DFT results

At the DFT-r2SCAN level, Co4NiPt (No. 191) shows a DOS(EF) (with SOC) of 0.65 per eV per atom and an atomisation energy per atom including spin-orbit effects of 4.73 eV per atom.